r2SCAN+rVV10 predicts that amorphous Ge$_{25}$Sb$_{15}$Se$_{60}$ (remark: a learned potential made the glass; its conductivities tend to be high) has a κ$_{min}$ (Cahill-Pohl, 300 K) of 0.28 W/mK, a high-temperature minimum thermal conductivity (Cahill model) of 0.28 W/mK, a longitudinal acoustic (LA) sound velocity v$_{LA}$ of 2.37 km/s and a S-wave velocity of 1.26 km/s.